r²SCAN gives a neutral Ga vacancy in ScGaO3 (space group C2/c) (Ga-rich) a change in total magnetic moment of 1 μ_B. PET-MAD-S 1.6 (machine-learned potential) gives the (010) SrZnSn2 surface (space group P2_1/m) (11.3 Å thick) a surface energy of 0.6 J/m2. r²SCAN gives CaTiIrO6 (space group P-31c) an E_above_hull of 39 meV atom⁻¹, a cohesion energy of 5.63 eV/atom, a density ρ of 5.49 g/cm3 and a formation energy with SOC of -2.205 eV/atom. r²SCAN gives non-crystalline In–Zn–O (38.4 at.% In, 2 at.% Zn and 59.6 at.% O) (remark: a learned potential made the glass) a dielectric constant κ (static) of 15.827. r2SCAN and r2SCAN+rVV10 predicts that C2H6K3O8P (space group P-1) has a total (electronic + ionic) dielectric constant of 5. the Bethe-Salpeter equation for an X-ray absorption spectrum (on r2SCAN's bands) predicts that α-NaVO3 (space group C2/c) (remark: at one of O's 3 sites) has a X-ray absorption cross section at the first maximum of the oxygen K edge from the Bethe–Salpeter equation of 2.72 Mb. r2SCAN+rVV10 predicts that the (110) V2Te9 surface (space group C2/c) (top layer 2 Te, then V) has a magnetization integrated within the sphere around each topmost V atom of 1.38 μ_B. HSE06 gives zirconium incorporated on the scandium site in non-crystalline Sc2O3 (remark: this method failed its lab check; a learned potential made the glass) a standard deviation of the thermodynamic transition level ε(+1/0) with respect to the VBM, over sites of 0.23 eV and a standard deviation of the thermodynamic transition level ε(0/-1) with respect to the VBM, over sites of 0.25 eV. PBEsol predicts that In4TeN3 (space group Pm-3m) has a calculated Eg of 0.0 eV. r²SCAN gives Y3PdCu2 (space group Cmmm) a ratio of absorption cross-section to particle volume for a small sphere suspended in water at wavelengths of 400 to 700 nm of 31 μm²/μm³ and a ratio of absorption cross-section to particle volume for a small sphere suspended in water at wavelengths of 700 to 1350 nm of 7.2 μm²/μm³. r²SCAN predicts that Y4N3F (space group Cmmm) has a rigidity modulus of 97.3 GPa, a Young's modulus E of 238 GPa, a ν of 0.22, a density ρ of 5.89 g/cm3, a K of 144 GPa and a universal anisotropy index (5G_V/GR + KV/KR − 6) of 0.09. r²SCAN predicts that the (010) surface of Pb4Zr3TiO12 (space group Cm) (ending in half a plane of Pb2Zr2O2 over O, from the bulk band edges) has an E_vac − E_VBM of 5.1 eV. r2SCAN+rVV10 with HSE06 band edges predicts that a CoF2(101)/SnO2(101) heterostructure, lattice match 3 has a valence-band edge of CoF2 above that of SnO2 of 0.896 eV and a conduction-band edge of CoF2 above that of SnO2 of 3.01 eV. r2SCAN+D3(BJ) gives CuLa2N2 (space group I4/mmm) a V/N of 17 Å³ per atom. r²SCAN gives BaTa2O6 (space group Pbam) a Ba RMS displacement per axis at 0 K of 0.040 Å, a Ta RMS displacement per axis at 0 K of 0.027 Å and an O RMS displacement per axis at 0 K of 0.057 Å. r2SCAN with HSE06 band edges predicts that O vacancy in Li3BO3 (space group P21/c) (site 4e at 0.47 0.14 0.4) has a 0–0 transition energy for electron capture starting from charge state +1 of 3.85 eV, an E_rel (e⁻ capture at q = +1) of 1.56 eV, an average phonon energy for electron capture in charge state +1 of 92 meV, a lower bound to the Huang-Rhys S factor for electron capture at a centre in charge state +1 of 17.0, a classical electron capture barrier ΔEb (initial charge +1) of 0.84 eV and a PL peak position for radiative electron capture by the +1 charge state of 2.29 eV. vdW-DF-cx predicts that Al2BP3 (space group P3m1) (-0.5% biaxial strain in the (0001) plane) has a calculated Eg of 0.9 eV. HSE06 gives N in place of Si at the interface of CoSi2(111) on Si(111), type A (1.95×10¹⁴ per cm²) (remark: another sort of site lies lower; the contact is strongly strained; an idealized interface; the same calculation in r2SCAN failed its lab check) a solute energy relative to the main interface site (Si site, second atomic layer on the Si side) of 0.00 eV, an energy of an interstitial at the interface relative to the main interface site of -1.10 eV and a site energy when replacing silicon in the interior of CoSi2, with the main interface site taken as zero of 2.08 eV. MACE-MPA-0 (machine-learned potential) gives Ti6RuGa2 (space group P-62m) a V/N of 16 Å³ per atom. r2SCAN+rVV10 gives K4Pu3ZrTe8 (space group R-3m) an electronic density of states N(EF) with SO coupling of 0.56 per eV per atom. r²SCAN predicts that SnGe3 (space group R3m) (+1.5% biaxial strain in the (0001) plane) has a lattice parameter a of 4.242 Å, a unit cell dimension c of 20.38 Å, a density ρ of 5.280 g/cm3, an avg. NN distance rNN of 2.525 Å, a smallest first-neighbour distance of tin of 2.619 Å and a maximum distance from Sn to its first-shell neighbors of 2.657 Å. r2SCAN+rVV10 predicts that C9H7NOS2 (space group P2_1/c) has an E_above_hull of 211 meV atom⁻¹, a cohesion energy of 5.05 eV/atom and a density ρ of 1.60 g/cm3. r²SCAN predicts that Ta3Nb (space group P4/mmm) has a rigidity modulus of 57.7 GPa, a Young's modulus E of 158 GPa, a ν of 0.37, a density ρ of 14.6 g/cm3, a K of 196 GPa and a universal anisotropy index (5G_V/GR + KV/KR − 6) of 0.01. rVV10 predicts that a 2D slab of SnGeS3 (space group P2_1/c) (2-layer) has a cleavage energy Ecl of 0.4 J/m2. HSE06@PBE gives AlSn2NbO6 (space group Amm2) a calculated minimum direct band gap of 2.856 eV. MACE-MPA-0 (machine-learned potential) gives Ag2TeS (space group Cmc2_1) a Voigt–Reuss–Hill shear modulus of 6.91 GPa, a Young's modulus E in the Hill approximation of 19.26 GPa, a Poisson's ratio (Voigt–Reuss–Hill average) of 0.394, a polycrystalline P-wave velocity of 2.561 km/s, a S-wave velocity of the polycrystalline material of 1.070 km/s and an elastic-constant Debye temperature TD of 121.9 K. PET-MAD-S 1.6 (machine-learned potential) gives CuGa2SbS2 (space group I-4m2) a C44 of 44.96 GPa, a Poisson's ratio (Voigt–Reuss–Hill average) of 0.287, a polycrystalline P-wave velocity of 4.694 km/s, a S-wave velocity of the polycrystalline material of 2.567 km/s and an elastic-constant Debye temperature TD of 304.4 K. PBEsol + SOC predicts that cubic Laves phase ThMg2 has a vF,rms of 0.37 ×10⁶ m/s, a logarithmic moment ωln of the Eliashberg function of 7.8 meV, an Allen–Dynes root-mean-square phonon frequency ω2 of 12 meV, an electron-phonon coupling constant λ times mean square phonon energy of 64 meV², an energy below which phonons contribute 50% of the EPC constant λ of 7.0 meV and a phonon cutoff energy of 43 meV. r2SCANh predicts that alpha-Ga4GeO8 has an electronic contribution to the dielectric constant of 3.47, a lowest optical phonon frequency at Γ of 112 cm⁻¹ and a frequency of the highest optical mode at the Γ point (LO–TO splitting included) of 839 cm⁻¹. HSE06 gives ZrCl2 (space group P-1) a calculated Eg of 1.0 eV. r²SCAN predicts that Y6PtO12 (space group R-3) has a density ρ of 5.95 g/cm3. r2SCAN+rVV10 gives a tetragonal MoO2(001)/LaVO4(001) junction (remark: this method failed a lab check: work of separation) a work of separation of 1.18 J/m2.